Computed values

PtNi5Te12 (C2/m, monoclinic) / r²SCAN+rVV10 / unit-cell volume (36 atoms) 855.4 Å³ / volume per atom 23.76 Å³
Cu2Y2Ca (P4/mbm, tetragonal) / r²SCAN / volume of the conventional unit cell (10 atoms) 242.7 Å³
Na4FeRhO6 (C2) / r²SCAN+U / conventional cell volume (24 atoms) 264.2 Å³
Bi2InS4 (R-3m) / r²SCAN+rVV10 / unit-cell volume (hexagonal axes) 525.8 Å³ / number of atoms in the cell 21
K2Br3 (R-3c) / PBE / volume of the unit cell (hexagonal axes) 1158 Å³ / number of atoms in the cell 30 / volume per atom 38.60 Å³
Y2SbO5 (C2, monoclinic) / r²SCAN+rVV10 / cell volume 434.6 Å³ / number of atoms in the cell 32
GaSb3N3As (P3m1, trigonal) / HSE12s / conventional cell volume (8 atoms) 163.6 Å³
SnGe12Si3 (Pm, monoclinic) / GFN1-xTB (tight binding) / cell volume (16 atoms) 388.8 Å³